First-principles data

C₁₅H₁₃N₃O₄ (space group No. 4)
functional: r2SCAN+rVV10
H–N nearest-neighbor distance: 1.03 angstrom
C–H nearest-neighbor distance: 1.08 angstrom
O–N nearest-neighbor distance: 1.22 angstrom
C–O nearest-neighbor distance: 1.23 angstrom
C–N nearest-neighbor distance: 1.28 angstrom
dNN(C–C): 1.38 angstrom

indium niobium oxide (InNb₃O₉) (space group No. 4)
functional: r²SCAN
band center of the strongest IR absorption: 802 cm⁻¹
maximum IR mode intensity: 1588 km/mol
total IR intensity: 22849 km/mol
largest ωLO among the polar modes: 959 cm⁻¹

rubidium uranium neptunium sulfide (Rb₃U₃NpS₈) (space group No. 166)
functional: r2SCAN+rVV10
calculated energy gap Eg in the insulating spin channel: 3.22 eV

scandium carbide (Sc₄C₃) (space group No. 220), at 300 K
functional: r²SCAN
median heat-carrier speed: 3.7 km/s

yttrium palladium phosphide (Y₃Pd₄P₄) (space group No. 71)
functional: r²SCAN
partial DOS of Y 4d states at EF per eV and Y atom: 0.31
partial DOS of Pd 4d states at EF per eV and Pd atom: 0.34
partial DOS of P 3p states at EF per eV and P atom: 0.42

FeGeF6 (space group P-1)
functional: r2SCAN+U
net magnetic moment μ: 0.00 μB/atom

MgAu₂Zn₂ intermetallic (space group No. 139)
functional: r²SCAN
color coordinate L*: 90
CIELAB a*: 2
color parameter b*: 5
chroma in the CIE L*a*b* colour space: 5

AgInTeSe (space group No. 5)
functional: PBEsol
volume per atom: 30.1 Å^3/atom

zirconium titanium vanadium oxide (ZrTiVO₆) (space group No. 29)
functional: r²SCAN
remark: the magnetic order is undecided
net magnetic moment μ: 0.11 μB/atom

FeSb₂O₆ (space group No. 136)
functional: r²SCAN
DOS within ~0.4 eV of EF: 0.148 states/eV per atom
spin polarization near the Fermi level: -81.45 %
largest on-site spin moment: 3.759 μB

YZrFeAl₃ intermetallic (space group No. 160)
functional: PBEsol
wavenumber of the lowest-lying optical phonon at the Brillouin zone centre (negative if imaginary): 110.8 cm⁻¹

C₁₆H₂₈N₁₀O₁₀Zn (space group No. 2)
functional: r2SCAN+rVV10 shifted to the HSE06 gap
threshold energy for direct absorption of 1 per micrometer: 5.20 eV
calculated optical absorption onset relative to Eg: 0.19 eV
threshold energy for direct absorption of 10 per micrometer: 5.82 eV
589 nm absorption coefficient due to k-conserving transitions: 0.00 per μm
maximum theoretical PV efficiency for a 0.5-micrometer-thick absorber (direct absorption only): 0.0 %

Sr₂Pd₃Ga intermetallic (space group No. 194)
functional: r²SCAN
reflection dip wavelength λ_dip: 510 nm
reflectance at the dip: 45 %

La₂PdAl intermetallic (space group No. 160)
functional: r²SCAN
partial DOS of La 5d states at EF per eV and La atom: 1.04
partial DOS of La 4f states at EF per eV and La atom: 0.17
partial DOS of Pd 4d states at EF per eV and Pd atom: 0.23
partial DOS of Al 3p states at EF per eV and Al atom: 0.65

Si₂BAs (space group No. 122), at 300 K
functional: r²SCAN
50% quantile of the κL-weighted phonon frequency distribution: 91 cm⁻¹
90% quantile of the κL-weighted phonon frequency distribution: 159 cm⁻¹

strontium platinum germanide (SrPt₅Ge₃) (space group No. 63)
functional: r²SCAN
N(EF) with SOC: 0.36 per eV per atom

copper aluminum chromium telluride (CuAlCr₄Te₈) (space group No. 216)
functional: HSE06
calculated bandgap: 0.72 eV

iron monoboride (space group No. 63)
functional: r²SCAN
partial DOS of Fe 3d states at EF per eV and Fe atom: 0.78
partial DOS of B 2p states at EF per eV and B atom: 0.11

rock-salt germanium selenide(111) slab, half a plane of Ge termination above Se
functional: r²SCAN
azimuthally averaged tensile surface stress: 0.1 N/m

ZrGe2 (space group P6222)
functional: SevenNet-0 (machine-learned potential)
wavenumber of the lowest-lying optical phonon at the Brillouin zone centre (negative if imaginary): 76.26 cm⁻¹

SrCaAg₂AsP (space group No. 164), 2 + 2 superlattice
functional: HSE06
hole effective mass (harmonic mean over directions): 0.094 m₀

crystalline Ta₃Pb/a-ZrO₂
functional: r2SCAN with HSE06 band edges
remark: a learned potential made the glass; doubtful
p-type barrier height: 4.191 eV

lanthanum scandium oxide (LaSc₂O₄) (space group No. 63)
functional: r²SCAN
volume per atom: 12.7 Å^3/atom

NaInSeTe (space group R3m)
functional: HSE06
remark: doubtful: it includes the strain energy of another functional's geometry
ΔEf: -0.76 eV/atom

rubidium iron sulfide (RbFeS₂) (space group No. 71), (001) surface, Rb termination above S, from the bulk band edges
functional: r2SCAN+rVV10
surface ionisation energy: 4.12 eV

barium vanadium nitride (BaVN₂) (space group No. 64), p-type carriers
functional: r2SCAN + SOC
remark: The undoped crystal's own electrons and holes change the coefficient by 10 μV/K or more up to 10¹⁸ per cm³ at 300 K, up to 10²⁰ at 600 K and up to 10²¹ at 900 K, and the second set's often at heavier doping and lower temperature too. Those values, of which some even have their sign reversed, hang on the gap, and on giving electrons and holes the same relaxation time. r2SCAN usually makes a gap too narrow
900 K Seebeck coefficient when doped to 1e+18 carriers per cubic centimeter: -113 μV K⁻¹
900 K Seebeck coefficient when doped to 1e+19 carriers per cubic centimeter: -106 μV K⁻¹
900 K Seebeck coefficient when doped to 1e+20 carriers per cubic centimeter: -32 μV K⁻¹
900 K Seebeck coefficient when doped to 1e+21 carriers per cubic centimeter: 148 μV K⁻¹

SrCaAgIn (space group F-43m)
functional: r²SCAN
DOS at the Fermi level: 0.69 per eV per atom

hexagonal lanthanum oxide (space group No. 164), oxygen–lanthanum divacancy (VO–VLa)
functional: HSE06
E_bind for EF = Ev + Eg/2 (positive if bound): 1.38 eV

cadmium zinc sulfide (Cd₂ZnS₃) (space group No. 44)
functional: r²SCAN
powder SHG coefficient: 11.8 pm/V
d_max for E(2ω) ∥ E(ω): 17.2 pm/V
Miller's delta: 0.129 pm/V

Fe3IrP8 (space group P2/m)
functional: r²SCAN
ΔEf: -0.48 eV/atom

TiAgIn₂ intermetallic (space group No. 123)
functional: r²SCAN
Ti 3d electron count per atom (filled states): 3.0
centre of gravity of the occupied Ti 3d states with respect to the Fermi energy: -1.21 eV
Ag 4d electron count per atom (filled states): 9.7
centre of gravity of the occupied Ag 4d states with respect to the Fermi energy: -5.25 eV
In 5s electron count per atom (filled states): 1.2
centre of gravity of the occupied In 5s states with respect to the Fermi energy: -5.99 eV

In₄Sb₃As (space group No. 156)
functional: r²SCAN
volume per atom: 33.5 Å^3/atom